Li2C2O4 (dilithium oxalate) [P2_1/c, #14]
functional: r²SCAN
elastic stiffness constant C44: 14.9 GPa
elastic stiffness constant C55: 27.9 GPa
elastic stiffness constant C66: 33.7 GPa
elastic stiffness constant C15: 3.3 GPa
elastic stiffness constant C25: -0.1 GPa
elastic stiffness constant C35: 37.2 GPa

W2NiPt8 [C2/m, #12]
functional: r²SCAN
elastic stiffness constant C11: 434 GPa
elastic stiffness constant C12: 213 GPa
elastic stiffness constant C13: 177 GPa
elastic stiffness constant C22: 359 GPa
elastic stiffness constant C23: 217 GPa
elastic stiffness constant C33: 379 GPa

BaMgPF [P4/nmm, #129]
functional: r²SCAN
elastic stiffness constant C11: 112 GPa
elastic stiffness constant C12: 17.8 GPa
elastic stiffness constant C13: 35.0 GPa
elastic stiffness constant C33: 70.8 GPa
elastic stiffness constant C44: 29.7 GPa
elastic stiffness constant C66: 32.6 GPa

CuP4S3I [Cmce, #64]
functional: r²SCAN+rVV10
elastic stiffness constant C44: 9.1 GPa
elastic stiffness constant C55: 11.9 GPa
elastic stiffness constant C66: 15.5 GPa

Sn2OF5 [C2/m, #12]
functional: r²SCAN
elastic stiffness constant C44: 23.9 GPa
elastic stiffness constant C55: 28.2 GPa
elastic stiffness constant C66: 9.9 GPa
elastic stiffness constant C15: 25.4 GPa
elastic stiffness constant C25: -4.7 GPa
elastic stiffness constant C35: -3.2 GPa

VPd3Pt3 [P63/m]
functional: r²SCAN
elastic stiffness constant C11: 339 GPa
elastic stiffness constant C12: 180 GPa
elastic stiffness constant C13: 172 GPa
elastic stiffness constant C33: 369 GPa
elastic stiffness constant C44: 53.9 GPa

Sc6CoPt5 [Cmmm]
functional: r²SCAN
elastic stiffness constant C44: 58.7 GPa
elastic stiffness constant C55: 59.6 GPa
elastic stiffness constant C66: 42.0 GPa

ordered Rb2AuSb0.5P0.5 [Amm2, #38]
functional: r²SCAN+rVV10
elastic stiffness constant C11: 28.4 GPa
elastic stiffness constant C12: 5.6 GPa
elastic stiffness constant C13: 22.7 GPa
elastic stiffness constant C22: 45.4 GPa
elastic stiffness constant C23: 13.3 GPa
elastic stiffness constant C33: 42.2 GPa

Sc2TaC2 [C2/c, #15]
functional: r²SCAN
elastic stiffness constant C44: 92.7 GPa
elastic stiffness constant C55: 143 GPa
elastic stiffness constant C66: 97.8 GPa
elastic stiffness constant C15: -19.9 GPa
elastic stiffness constant C25: 12.1 GPa
elastic stiffness constant C35: -21.8 GPa

W2IrPt [Pmm2, #25]
functional: r²SCAN
elastic stiffness constant C11: 655 GPa
elastic stiffness constant C12: 183 GPa
elastic stiffness constant C13: 184 GPa
elastic stiffness constant C22: 676 GPa
elastic stiffness constant C23: 211 GPa
elastic stiffness constant C33: 597 GPa

double perovskite Ca2FeOsO6 [P2_1/c, #14]
functional: r²SCAN+U
elastic stiffness constant C46: 4.4 GPa

Ca2PdInO6 [P2_1/c, #14]
functional: r²SCAN
elastic stiffness constant C11: 215 GPa
elastic stiffness constant C12: 125 GPa
elastic stiffness constant C13: 106 GPa
elastic stiffness constant C22: 248 GPa
elastic stiffness constant C23: 113 GPa
elastic stiffness constant C33: 239 GPa

C12H8BrFO [Cc]
functional: r²SCAN+rVV10
elastic stiffness constant C11: 14.9 GPa
elastic stiffness constant C12: 11.4 GPa
elastic stiffness constant C13: 9.4 GPa
elastic stiffness constant C22: 19.5 GPa
elastic stiffness constant C23: 8.1 GPa
elastic stiffness constant C33: 16.5 GPa

L21 Au2MnAl
functional: r²SCAN
elastic stiffness constant C11: 142 GPa
elastic stiffness constant C12: 129 GPa
elastic stiffness constant C44: 56.3 GPa

Y6Si2Te3Se [C2/m]
functional: r²SCAN+rVV10
elastic stiffness constant C46: -9.1 GPa

Ba2ScRhO6 [Fm-3m, #225]
functional: r²SCAN
elastic stiffness constant C11: 289 GPa
elastic stiffness constant C12: 93.0 GPa
elastic stiffness constant C44: 89.8 GPa